Calculated properties

Crystal	Space group	Case	Method	Mean density of states in a window of roughly ±0.2 eV centred on EF [states/eV per atom]	Strain-induced change in total energy [meV atom⁻¹]	Mean biaxial stress (tension positive) [GPa]
In2Ba	Imma, No. 74	+0.75% biaxial strain in the (001) plane	WC	0.216	0.702	0.452